r2SCAN run on Ca3Ni7B2 [R-3m] finished: percent change of axes for 1 percent of volume (a) = 0.34, percent change of axes for 1 percent of volume (c) = 0.31
r2SCAN run on barium metasilicate [C2/c] finished: percent change of axes for 1 percent of volume (a) = 0.45, percent change of axes for 1 percent of volume (b) = 0.42, percent change of axes for 1 percent of volume (c) = 0.19
r2SCAN run on CoPt8 [I4/mmm] finished: percent change of axes for 1 percent of volume (a) = 0.34, percent change of axes for 1 percent of volume (c) = 0.33
r2SCAN+U run on Ti2Si2O7 [C2/m] finished: percent change of axes for 1 percent of volume (a) = 0.22, percent change of axes for 1 percent of volume (b) = 0.45, percent change of axes for 1 percent of volume (c) = 0.33
r2SCAN run on δ-strontium metasilicate finished: percent change of axes for 1 percent of volume (a) = 0.39, percent change of axes for 1 percent of volume (b) = 0.35, percent change of axes for 1 percent of volume (c) = 0.36
r2SCAN+U run on V2O3 [C2/c] finished: percent change of axes for 1 percent of volume (a) = 0.27, percent change of axes for 1 percent of volume (b) = 0.42, percent change of axes for 1 percent of volume (c) = 0.27
r2SCAN run on BaZn2Al2 [I4/mmm] finished: percent change of axes for 1 percent of volume (a) = 0.32, percent change of axes for 1 percent of volume (c) = 0.35
r2SCAN+U run on chromium orthoborate [R-3c] finished: percent change of axes for 1 percent of volume (a) = 0.23, percent change of axes for 1 percent of volume (c) = 0.54